Simulation summary

Q: What does r²SCAN+rVV10 give for the zinc manganese indium sulfide ZnMnIn$_{4}$S$_{8}$ [Cm, #8]?
A: The mean electron mass is 0.22 m_e.